DFT results

MnSbO4 (space group I41md)
functional: r²SCAN+rVV10
density: 6.11 g/cm³
states at Fermi level: 0.125 per eV per atom

CuMnP (space group P4/nmm)
functional: r²SCAN+rVV10
density: 6.32 g/cm³
energy above competing phases: 10 meV/atom
cohesive energy: 4.10 eV/atom
states at Fermi level: 0.12 per eV per atom

Fe3Mn3MgSiP3 (space group P-6m2)
functional: PBE
density: 5.90 g/cm³
energy above competing phases: 36 meV/atom
cohesive energy: 4.42 eV/atom
states at Fermi level: 0.62 per eV per atom

CoBi2O2F4 (space group Cmce)
functional: r²SCAN+rVV10
density: 8.19 g/cm³
energy above competing phases: 37 meV/atom
cohesive energy: 4.25 eV/atom